DFT results

We ran r2SCAN meta-GGA on Tl4Sr8AuNb11O40 (space group P4/m) and found that its ρ is 6.01 g cm⁻³, its energy relative to competing phases is 42 meV atom⁻¹ and its cohesive energy is 6.05 eV/atom. When amorphous Sb57Ge13Se30 is calculated with r2SCAN+rVV10 (remark: a learned potential made the glass), the mass density is 5.635 g cm⁻³, the modulus of elasticity in tension is 29.435 GPa, the ⟨CN⟩ is 2.950, the avg. bond length is 2.727 angstrom and the formation energy is -0.011 eV/atom.